formula & symmetry & functional & result \\
\hline
tetragonal ZnPt2O6 & #136 & r2SCAN & volume of the conventional unit cell 193.3 Å³; number of formula units Z 2; volume per atom 10.74 Å³ \\
Na2TaNbO6 & R3 & LDA & cell volume V (hexagonal axes) 345.8 Å³; number of formula units Z 3 \\
monoclinic BaV2O6 & #12 & MACE-MPA-0 (machine-learned potential) & unit cell volume 343.8 Å³; number of atoms in the cell 18 \\
VNi5In & P4/mmm & r2SCAN & unit cell volume 90.58 Å³; number of atoms in the cell 7; volume per atom 12.94 Å³ \\
orthorhombic LaAgO3 & #40 & HSE06 & unit cell volume 299.0 Å³; number of atoms in the cell 20; volume per atom 14.95 Å³ \\
tetragonal LiLuY2Al2Hf2O12 & #122 & HSEsol & unit-cell volume (Z = 8) 1859 Å³ \\
hexagonal Ni2Ge & #189 & r2SCAN & conventional cell volume (9 atoms) 105.5 Å³; volume per atom 11.72 Å³ \\
triclinic GaSe2 & #2 & r2SCAN+rVV10 & conventional cell volume (6 atoms) 153.8 Å³ \\
tetragonal TiRhPtZn & #119 & PBEsol & unit cell volume (8 atoms) 113.1 Å³ \\
cubic CsCdCl3 & - & LDA & unit-cell volume 133.2 Å³; number of formula units Z 1 \\
monoclinic NbCrPt5 & #12 & r2SCAN & cell volume V 429.5 Å³; number of atoms in the cell 28; volume per atom 15.34 Å³ \\
cubic In7AlP8 & #216 & r2SCAN+rVV10 & unit cell volume 1587 Å³; number of formula units Z 4 \\
tetragonal Li2CaZnSb2 & #115 & r2SCAN & unit cell volume (Z = 1) 154.5 Å³ \\
antifluorite Na2O & - & rev-vdW-DF2 & unit-cell volume 170.6 Å³; number of atoms in the cell 12 \\
monoclinic K3Cu4Fe2S6 & #12 & r2SCAN & conventional cell volume 584.7 Å³; number of atoms in the cell 30 \\
tetragonal NaBaCdSb & #129 & HSE06 & unit cell volume 268.5 Å³; number of formula units Z 2; volume per atom 33.56 Å³ \\
tetragonal HfAsSb & #129 & TM & unit cell volume 127.8 Å³; number of formula units Z 2 \\
rhombohedral CsOsF6 & #166 & MACE-MPA-0+D3(BJ) (machine-learned potential) & cell volume V (hexagonal axes) 475.2 Å³; number of formula units Z 3 \\
tetragonal NiPt5Co2 & #139 & EAM (force field) & conventional cell volume 214.1 Å³; number of formula units Z 2 \\
K2PbO2F2 & I4/mmm & r2SCAN+rVV10 & volume of the unit cell 236.2 Å³; number of atoms in the cell 14 \\
orthorhombic LiAl2SbO6 & #31 & r2SCAN & unit-cell volume 193.4 Å³; number of atoms in the cell 20 \\
cubic MgNi2Sb & #225 & PBEsol & cell volume V 226.3 Å³; number of formula units Z 4 \\
BaSr4S5 & Immm & r2SCAN+rVV10 & cell volume V (20 atoms) 566.6 Å³ \\
orthorhombic K2CuTaSe4 & #70 & r2SCAN+rVV10 & unit-cell volume (Z = 8) 1822 Å³ \\
tetragonal Zn2InAsN4 & #121 & r2SCAN & unit-cell volume (16 atoms) 197.0 Å³; volume per atom 12.31 Å³ \\
tetragonal YRhBN & #129 & r2SCAN & volume of the unit cell (8 atoms) 101.4 Å³ \\
rhombohedral ordered In0.25Al0.75P0.75Sb0.25 & #160 & SOGGA & unit-cell volume (hexagonal axes) 563.7 Å³; number of atoms in the cell 24; volume per atom 23.49 Å³ \\
antiperovskite Sc3InN & Pm-3m & PBEsol & conventional cell volume 86.09 Å³; number of atoms in the cell 5 \\
monoclinic Fe2BP & #4 & r2SCAN & conventional cell volume 76.00 Å³; number of atoms in the cell 8 \\
tetragonal Ga3As2Sb & #119 & AM05 & conventional cell volume 296.7 Å³; number of atoms in the cell 12 \\
hexagonal HfSiC2 & #186 & PBEsol & volume of the unit cell (Z = 2) 103.8 Å³ \\
tetragonal CrTcI6 & #84 & r2SCAN+rVV10 & volume of the conventional unit cell 575.2 Å³; number of formula units Z 2; volume per atom 35.95 Å³ \\